Formula; Space group; Case; Theory; Remark; Result; experimental value
Li2RaMg(PO4)2; P-3; -; r²SCAN; -; "electron effective mass in the ab plane 0.47 mₑ; electron effective mass along c 0.49 mₑ"; -
Sc2Fe5ZnB2; P4/mbm; -; r²SCAN; -; net magnetization 0.82 μB/atom; -
tellurium disulfide (TeS₂); P2₁2₁2₁; (012) slab; r2SCAN+D4; perhaps lowered by a distortion; surface energy per unit area 0.17 J m-2; -
Fe₅Ir₃; Cmmm; -; r2SCAN+rVV10; -; net magnetization 2.31 μB/atom; -
Br₆CrIn; C2; -; r2SCAN+U+rVV10; -; "principal component of the electric field gradient at the indium site 1.25 ×10²¹ V/m²; η_Q(In) 0.42; size of the In NMR quadrupolar coupling C_Q 23.3 MHz; highest ν_NQR(In) 3.82 MHz; principal component of the electric field gradient at the chromium site -0.26 ×10²¹ V/m²; η_Q(Cr) 0.08"; -
C₃In₃Mo₄Sc₂; C2/c; -; r²SCAN; -; volume per atom 15.5 Å^3/atom; -
BO₉WY₃; P6₃; -; r²SCAN; -; "Fröhlich α (electrons) 4.33; electron polaron binding energy 322 meV; e⁻ polaron eff. mass 8.9 mₑ; average ħω_LO 70 meV"; -
hcp elemental silver; P6₃/mmc; (10-11) slab, terminated by Ag over Ag; r²SCAN; -; surface energy per unit area 0.97 J m-2; Ag (Fm-3m): mean surface energy 1.13 J/m²
Zn₀.₃₇₅Hg₀.₆₂₅Te–CdTe heterointerface, pseudomorphic on CdTe(001); -; -; HSE06+SOC; -; "ΔE_c (CdTe relative to Zn0.375Hg0.625Te) 0.607 eV; ΔE_v (Zn0.375Hg0.625Te relative to CdTe) 0.373 eV; computed band gap of Zn0.375Hg0.625Te 0.287 eV; computed band gap of CdTe 1.266 eV"; -
Ba₃Fe₂O₉Pd; P-3m1; -; r2SCAN+U; metallic, and in good metals electrons carry most of the heat; "K/μ 1.69; speed of longitudinal sound waves 6.11 km s⁻¹; shear wave velocity 3.51 km s⁻¹; average acoustic velocity 3.90 km s⁻¹; Debye temperature T_D 497 K; glass limit of κ_lat 1.3 W m-1 K-1"; -
fcc Ir; Fm-3m; -; r²SCAN; -; "longitudinal wave velocity v_l 5.58 km s⁻¹; Debye temperature T_D 444 K"; longitudinal speed of sound 5380 m/s (fcc, 293 K), Debye temperature 420 K (calorimetric, limit T to 0 K)
Mg₀.₈₁₂₅Cd₀.₁₈₇₅S–Cd₀.₄₃₇₅Mg₀.₅₆₂₅S₀.₆₈₇₅Se₀.₃₁₂₅ heterointerface, pseudomorphic on InP(001); -; -; HSE06+SOC; -; "ΔE_c (Cd0.4375Mg0.5625S0.6875Se0.3125 relative to Mg0.8125Cd0.1875S) -0.432 eV; ΔE_v (Mg0.8125Cd0.1875S relative to Cd0.4375Mg0.5625S0.6875Se0.3125) -0.418 eV; computed band gap of Mg0.8125Cd0.1875S 3.697 eV; computed band gap of Cd₀.₄₃₇₅Mg₀.₅₆₂₅S₀.₆₈₇₅Se₀.₃₁₂₅ 2.847 eV"; -